First-principles data

1. Ra$_{2}$LaSbO$_{6}$ (R-3): DFT-r2SCAN (remark: doubtful: the cell may not be fully relaxed) static dielectric constant κ 22.8
2. Y$_{2}$Rh$_{4}$Ga$_{3}$BC$_{2}$ (Amm2): PET-MAD-S 1.6 (machine-learned potential) formation energy from the elements -0.36 eV atom⁻¹